Computed values

Compound & Symmetry & Functional & Remark & Result \\
\hline
CoCu3Al2 & C2/m & EAM (force field) & - & unit cell volume 160.4 Å³; number of formula units Z 2 \\
Si7C8P & F-43m & r2SCAN & - & volume of the unit cell (64 atoms) 652.2 Å³ \\
α-elemental iron & - & PET-OMat-S (machine-learned potential) & - & unit cell volume (2 atoms) 22.77 Å³ \\
cubic intermetallic TiVTc₂ & Fm3̄m & r²SCAN+rVV10 & - & conventional cell volume (16 atoms) 224.5 Å³; volume per atom 14.03 Å³ \\
tetragonal intermetallic CoIr₆Al & P4/mmm & PET-OMat-S (machine-learned potential) & - & volume of the conventional unit cell 111.7 Å³; number of atoms in the cell 8 \\
Pd4CuIn3 & P4/mmm & r2SCAN & - & unit cell volume 130.7 Å³; number of atoms in the cell 8 \\
monoclinic sodium tungsten fluoride (NaWF₇) & Cm & r2SCAN & - & volume of the conventional unit cell (18 atoms) 251.3 Å³ \\
tetragonal intermetallic CdZr₂Al & P4/mmm & PET-OMAD-S (machine-learned potential) & - & volume of the unit cell (4 atoms) 78.46 Å³ \\
hexagonal boron monophosphide & P6₃/mmc & rev-vdW-DF2 & - & unit cell volume 63.64 Å³; number of formula units Z 2 \\
tetragonal intermetallic V₂Ga & I4/mmm & AM05 & - & unit cell volume 80.62 Å³; number of formula units Z 2 \\
AlMo5 & Cmmm & PET-OMat-S (machine-learned potential) & - & cell volume V (12 atoms) 187.3 Å³ \\
tetragonal indium(II) selenide & I4/mcm & PET-OMAD-S (machine-learned potential) & - & conventional cell volume 422.7 Å³; number of atoms in the cell 16 \\
monoclinic potassium thorium sulfide (K₄ThS₄) & C2/m & r2SCAN & - & unit cell volume (Z = 2) 600.0 Å³ \\
tetragonal intermetallic Zr₈In₄AlGa₃ & I4/mmm & PBEsol & - & volume of the unit cell 633.1 Å³; number of formula units Z 2 \\
hexagonal molybdenum tungsten telluride (MoWTe₄) & P6̄m2 & rev-vdW-DF2 & - & conventional cell volume 152.5 Å³; number of formula units Z 1 \\
trigonal intermetallic Co₂PdPtNi₂ & P3m1 & PBEsol & - & cell volume V 73.07 Å³; number of formula units Z 1 \\
PbGe4Si7 & Cm & r2SCAN & - & unit cell volume 535.4 Å³; number of atoms in the cell 24 \\
tetragonal strontium titanium oxide & P4mm & rigid-ion Morse (force field) & doubtful & unit cell volume 60.36 Å³; number of atoms in the cell 5; volume per atom 12.07 Å³ \\
rhombohedral barium strontium bismuth iodide (BaSrBiI) & R3m & optB88-vdW & - & conventional cell volume (hexagonal axes) 537.8 Å³; number of formula units Z 3 \\
orthorhombic ruthenium antimonide (RuSb₄) & C222₁ & r2SCAN & - & unit cell volume 510.4 Å³; number of formula units Z 4 \\
tetragonal potassium manganese iron arsenide (K₂Mn₃FeAs₄) & P4₂/mcm & r2SCAN & - & unit cell volume 456.8 Å³; number of formula units Z 2 \\
trigonal praseodymium aluminum silicide (PrAl₂Si₂) & P3̄m1 & PBEsol & - & cell volume (5 atoms) 104.2 Å³ \\
orthorhombic gold silver antimonide (Au₃Ag₃Sb₂) & Pmm2 & PET-MAD-S 1.6 (machine-learned potential) & doubtful: it relaxed to a cell whose proportions differ from the given one's by over 8% & unit cell volume 161.4 Å³; number of atoms in the cell 8 \\
trigonal Al₄TeSe₂S & P3m1 & PBE+D4 & - & conventional cell volume 201.3 Å³; number of atoms in the cell 8; volume per atom 25.16 Å³ \\